We ran r2SCAN+rVV10 shifted to the HSE06 gap on K$_2$NdPmTe$_4$ in P2/m (remark: 4f levels left out) and found that its theoretical absorption onset relative to the band gap is 0.76 eV, its threshold energy for direct absorption of 10 per micrometer is 2.75 eV, its coefficient of direct absorption for 589 nm light is 0.00 per μm and its ideal solar cell efficiency η (thickness L = 0.5 μm, direct absorption) is 6.9 %.
We ran r2SCAN+rVV10 shifted to the HSE06 gap on LaAmI$_4$ in C2/c and found that its theoretical absorption onset relative to the band gap is 0.02 eV, its threshold energy for direct absorption of 10 per micrometer is 0.69 eV, its coefficient of direct absorption for 589 nm light is 17 per μm and its ideal solar cell efficiency η (thickness L = 0.5 μm, direct absorption) is 16.9 %.
We ran r2SCAN+U shifted to the HSE06 gap on Cr3O8 in Pnnm and found that its theoretical absorption onset relative to the band gap is 0.04 eV, its threshold energy for direct absorption of 10 per micrometer is 2.14 eV, its coefficient of direct absorption for 589 nm light is 5.7 per μm and its ideal solar cell efficiency η (thickness L = 0.5 μm, direct absorption) is 29.8 %.
We ran r2SCAN+U shifted to the HSE06 gap on AcNiPuO$_6$ in P312 and found that its theoretical absorption onset relative to the band gap is 0.09 eV, its threshold energy for direct absorption of 10 per micrometer is 2.90 eV, its coefficient of direct absorption for 589 nm light is 0.00 per μm and its ideal solar cell efficiency η (thickness L = 0.5 μm, direct absorption) is 7.6 %.
When ZnFeO$_3$ in P$\bar{1}$ is calculated with r2SCAN+U shifted to the HSE06 gap, the theoretical absorption onset relative to the band gap is 0.14 eV, the threshold energy for direct absorption of 10 per micrometer is 2.15 eV, the coefficient of direct absorption for 589 nm light is 6.2 per μm and the ideal solar cell efficiency η (thickness L = 0.5 μm, direct absorption) is 19.3 %.
When K$_2$Tl$_2$OsO$_6$ in C2/m is calculated with r2SCAN shifted to the HSE06 gap, the theoretical absorption onset relative to the band gap is 0.12 eV, the threshold energy for direct absorption of 10 per micrometer is 1.10 eV and the ideal solar cell efficiency η (thickness L = 0.5 μm, direct absorption) is 26.4 %.
We ran r2SCAN+rVV10 shifted to the HSE06 gap on CuOsBr$_6$ in C2/m and found that its theoretical absorption onset relative to the band gap is 0.04 eV, its threshold energy for direct absorption of 10 per micrometer is 1.70 eV and its ideal solar cell efficiency η (thickness L = 0.5 μm, direct absorption) is 28.0 %.
We ran r2SCAN shifted to the HSE06 gap on SrRhF$_6$ in R$\bar{3}$ and found that its theoretical absorption onset relative to the band gap is 0.13 eV, its threshold energy for direct absorption of 10 per micrometer is 2.39 eV, its coefficient of direct absorption for 589 nm light is 0.00 per μm and its ideal solar cell efficiency η (thickness L = 0.5 μm, direct absorption) is 4.6 %.
When In2Se5 in C2/m is calculated with r2SCAN+rVV10 shifted to the HSE06 gap, the theoretical absorption onset relative to the band gap is 0.38 eV, the threshold energy for direct absorption of 10 per micrometer is 2.32 eV, the coefficient of direct absorption for 589 nm light is 2.2 per μm and the ideal solar cell efficiency η (thickness L = 0.5 μm, direct absorption) is 19.3 %.
We ran r2SCAN+U shifted to the HSE06 gap on Li$_2$CeCoO$_4$ in I$\bar{4}$2m and found that its theoretical absorption onset relative to the band gap is 0.16 eV, its threshold energy for direct absorption of 10 per micrometer is 2.69 eV, its coefficient of direct absorption for 589 nm light is 0.00 per μm and its ideal solar cell efficiency η (thickness L = 0.5 μm, direct absorption) is 10.5 %.
We ran r2SCAN+rVV10 shifted to the HSE06 gap on As2TeSe2 in C2/m and found that its theoretical absorption onset relative to the band gap is 0.16 eV, its threshold energy for direct absorption of 10 per micrometer is 1.63 eV, its coefficient of direct absorption for 589 nm light is 45 per μm and its ideal solar cell efficiency η (thickness L = 0.5 μm, direct absorption) is 26.7 %.
When Sr$_8$AuAs$_5$ in I$\bar{4}$ is calculated with r2SCAN+rVV10 shifted to the HSE06 gap, the theoretical absorption onset relative to the band gap is 0.17 eV, the threshold energy for direct absorption of 10 per micrometer is 1.65 eV, the coefficient of direct absorption for 589 nm light is 26 per μm and the ideal solar cell efficiency η (thickness L = 0.5 μm, direct absorption) is 26.3 %.
We ran r2SCAN+U shifted to the HSE06 gap on ZrMoO4 in C2/m and found that its theoretical absorption onset relative to the band gap is 0.02 eV, its threshold energy for direct absorption of 10 per micrometer is 3.69 eV, its coefficient of direct absorption for 589 nm light is 4.9 per μm and its ideal solar cell efficiency η (thickness L = 0.5 μm, direct absorption) is 24.4 %.
We ran r2SCAN+U shifted to the HSE06 gap on Ni$_2$Fe$_3$Cr(PO$_4$)$_6$ in R3 and found that its theoretical absorption onset relative to the band gap is 0.07 eV, its threshold energy for direct absorption of 10 per micrometer is 1.14 eV, its coefficient of direct absorption for 589 nm light is 6.2 per μm and its ideal solar cell efficiency η (thickness L = 0.5 μm, direct absorption) is 29.6 %.
We ran r2SCAN+rVV10 shifted to the HSE06 gap on MnPt$_3$O$_8$ in R$\bar{3}$m and found that its theoretical absorption onset relative to the band gap is 0.01 eV, its threshold energy for direct absorption of 10 per micrometer is 3.10 eV, its coefficient of direct absorption for 589 nm light is 0.00 per μm and its ideal solar cell efficiency η (thickness L = 0.5 μm, direct absorption) is 8.4 %.
We ran r2SCAN shifted to the HSE06 gap on Y$_3$IrO$_7$ in Cmcm and found that its theoretical absorption onset relative to the band gap is 0.07 eV, its threshold energy for direct absorption of 10 per micrometer is 1.99 eV, its coefficient of direct absorption for 589 nm light is 9.6 per μm and its ideal solar cell efficiency η (thickness L = 0.5 μm, direct absorption) is 26.5 %.